[r²SCAN+U] Tl2Co(SO4)2·6H2O Tutton salt: volume magnetization μ0M = 0.10 T
[r²SCAN+rVV10] rhombohedral CsICl2 (0001)/hexagonal WSe2 (0001) interface: work of separation = 0.170 J m-2, shortest interatomic distance across the interface = 3.34 Å, interfacial dipole = 0.244 eV
[DFT-HSE06] rhombohedral Sr4PdO6 (space group R-3c), Sr 3d5/2 core level: EB referred to the valence-band maximum (VBM) = 129.45 eV
[HSEsol] orthorhombic WMo2Ge6 (space group Immm), (010) facet, t_film = 8.2 Å (remark: doubtful: it includes the strain energy of another functional's geometry): surface formation energy = 2.0 J m-2